{"compound": "AgCuF4", "space_group": "P21/c", "system": "sheet, 1 layer", "method": "PBE+D3(BJ)", "cleavage energy [J/m2]": 0.53}
{"compound": "skippenite (Bi₂Se₂Te)", "space_group": "#166", "system": "ultrathin sheet, layer count 1", "method": "MACE-MPA-0+D3(BJ) (machine-learned potential)", "cleavage energy [J/m2]": 0.39}